Simulation summary

A15 Nb$_3$Bi
functional: r²SCAN
Poisson's ratio (Hill average): 0.314
longitudinal speed of sound in a polycrystal: 5.000 km/s
transverse speed of sound in a polycrystal: 2.602 km/s
elastic Debye temperature: 323.9 K

Ni$_4$GeSb in Cmcm, No. 63
functional: r²SCAN
absorption of a small sphere in water (400 to 700 nm): 20 μm²/μm³
absorption of a small sphere in water (700 to 1350 nm): 4.3 μm²/μm³

Rh-Cu-Zn compound Rh$_2$Cu$_2$Zn in R$\bar{3}$m, No. 166
functional: r²SCAN
density: 10.25 g/cm³
mean distance to the nearest neighbour: 2.594 Å
lattice constant a: 2.654 Å
lattice constant c: 31.75 Å
mean distance from the Rh site to its 12 nearest neighbours: 2.650 Å

RbHBrF in Cm
functional: HSE06
calculated band gap: 5.89 eV